[PBEsol] magnesium oxide: unit cell volume (8 atoms) = 77.48 Å³
[PBE] NdFe12C6 [R-3m, No. 166]: unit cell volume (hexagonal axes) = 542.6 Å³, number of atoms in the cell = 57
[r2SCAN] Mg2MnNbN4 [P2/m, No. 10]: unit cell volume = 80.72 Å³, number of formula units Z = 1, volume per atom = 10.09 Å³
[LAK] HgSO4 [Pmn21]: unit cell volume (Z = 2) = 157.3 Å³, volume per atom = 13.11 Å³